{"compound": "CdSnAsP", "space_group": "I212121", "system": "electrons", "method": "HSE06 with spin–orbit coupling", "highest power factor over relaxation time (with a coefficient of at least 100 microvolt per K, 900 K) [×10¹⁰ W/(m K² s)]": 4.6}
{"compound": "Ti3NbN4", "space_group": "Pm-3m", "method": "r2SCAN", "states at the Fermi level per eV per atom of its element (Ti 3d)": 0.76, "states at the Fermi level per eV per atom of its element (Nb 4d)": 0.60, "states at the Fermi level per eV per atom of its element (N 2p)": 0.12}
{"compound": "Ba4SbCl5", "space_group": "Immm", "method": "HSE06", "mean electron effective mass [electron masses]": 0.47}
{"compound": "MgIr4Sn6", "space_group": "I-42m", "method": "r2SCAN", "resistivity times mean free path along worst axis [×10⁻¹⁶ Ω m²]": 86.2}
{"compound": "VSbO2Br", "space_group": "P2_1/m", "method": "r2SCAN+U", "hole mass (along b) [m_e]": 5.7}
{"compound": "MgMn5O8", "space_group": "I-4m2", "method": "PBEsol+DMFT at 600 K, paramagnetic", "largest instantaneous local moment along one axis by DMFT [μB]": 4.83, "paramagnet's largest lasting local moment along one axis by DMFT [μB]": 4.81, "gap of the paramagnet by DMFT [eV]": 2.29}
{"compound": "Ba4Ag2N", "space_group": "I4/mmm", "method": "r2SCAN", "permittivity at 633 nm (ε1)": 2.2, "permittivity at 633 nm (ε2)": 7.3}
{"compound": "InAlPSb", "space_group": "P3m1", "system": "Bi(Sb), 11.1% Bi", "method": "r2SCAN+rVV10", "density of states within about 0.4 eV of the Fermi level [states/eV per atom]": 0.075}
{"compound": "TaNiB2", "space_group": "Pnma", "method": "r2SCAN", "permittivity at 633 nm (ε1)": 2.0, "permittivity at 633 nm (ε2)": 21}
{"compound": "NbMnP", "space_group": "Pnma", "method": "r2SCAN", "net magnetic moment [μB per atom]": 0.00}
{"compound": "Sr2IrPdN2", "space_group": "Pmmm", "method": "optB88-vdW", "density of states within about 0.2 eV of the Fermi level [states/eV per atom]": 0.370}
{"compound": "TiGeAs", "space_group": "P4/nmm", "method": "LDA", "remark": "doubtful: it includes the strain energy of another functional's geometry", "formation energy [eV per atom]": -0.63}